Computed values

HSE06+D3 predicts that CuGaGe2P4 (#121) has a formation enthalpy of -0.21 eV/atom. r²SCAN predicts that MgAg2Zn2 (#127) has a Zn-site V_zz of -2.82 ×10²¹ V/m², an electric field gradient asymmetry η at the zinc nucleus of 0.39, an unsigned quadrupole coupling constant (QCC) of Zn of 8.33 MHz and a position of the highest-frequency peak in the zinc NQR spectrum of 2.43 MHz. r2SCAN+rVV10 gives YBi4S7 (#8) an incompressibility of 44 GPa. HSE06 predicts that the Bi2OSe2 (102) surface (#129) (outermost layer Se, subsurface Se and O, from the bulk band edges) has a surface ionization energy of 6.01 eV. r2SCAN+rVV10 gives UCdBi2 (#123) an ε_2 at 0.5 eV excluding the intraband (Drude) term of 105, an ε_2 at 0.75 eV excluding the intraband (Drude) term of 83, an ε_2 at 1 eV excluding the intraband (Drude) term of 57, an ε_2 at 1.25 eV excluding the intraband (Drude) term of 30, an ε_2 at 1.5 eV excluding the intraband (Drude) term of 20 and an ε_2 at 2 eV excluding the intraband (Drude) term of 16. r²SCAN predicts that RuW2Se4 (#2) has a mean Bader atomic volume of ruthenium of 14.5 Å³, a mean Bader atomic volume of tungsten of 14.0 Å³ and a mean Bader atomic volume of selenium of 27.4 Å³. r²SCAN gives VIr5 (#65) a V-site V_zz of 0.95 ×10²¹ V/m², an electric field gradient asymmetry η at the vanadium nucleus of 0.65, an unsigned quadrupole coupling constant (QCC) of V of 1.19 MHz and a position of the highest-frequency peak in the vanadium NQR spectrum of 0.244 MHz. PBEsol gives Ti3SiN2 (#194) a magnetization M of 0.00 Bohr magnetons per atom. r2SCAN+U predicts that PbCrPuO6 (#163) has an average volume per atom of 14.4 Å3/atom. r2SCAN+rVV10 gives Rb3Ca2UTe6 (C2/m) an average electron effective mass of 4.30 mₑ. HSE06 gives Ir14PtAl3 (#6) (well-separated dopants) (remark: doubtful: it includes the strain energy of another functional's geometry) a pair association energy (negative favors association) of 0.113 eV. HSEsol predicts that Sr2CdSi (#38) has a density of states N(E) averaged over approximately E_F ± 0.2 eV of 0.460 states/eV per atom, an average band velocity magnitude at E_F of 3.161 10⁵ m/s, an isotropic shear modulus μ (Hill approximation) of 22.15 GPa, a Hill Young's modulus E_H of 54.76 GPa, a Voigt-Reuss-Hill Poisson ratio ν_VRH of 0.236 and a polycrystalline longitudinal sound velocity of 3.904 km s⁻¹. r²SCAN predicts that ScPtGe (#189) has a calculated band gap of 0.00 eV. r2SCAN+U predicts that CuNiMnO4 (#74) has a formation enthalpy of -1.37 eV/atom. r2SCAN+U predicts that V3O2F5 (Immm) (at 600 K) has a lattice thermal conductivity κ_L of 4.4 W/(m·K), a lattice thermal conductivity κ_l in the absence of isotopic disorder of 4.4 W/(m·K), a lattice contribution to the thermal conductivity with 100 nm grains of 3.2 W/(m·K), a thermal diffusivity of the lattice of 1.8 mm²/s, a constant-volume volumetric heat capacity ρc_v of 2.46 MJ/(m³ K) and a heat-capacity-weighted anharmonic linewidth (% of frequency) of 4.4. r2SCAN+rVV10 predicts that C8H24F6N2Tc (#148) has a B/G of 3.52, a P-wave velocity V_P of 3.79 km s⁻¹, a transverse elastic wave velocity v_t of 1.72 km s⁻¹, an average speed of sound of 1.94 km s⁻¹, a T_D of 283 K and a lower limit of lattice thermal conductivity of 0.96 W/(m·K).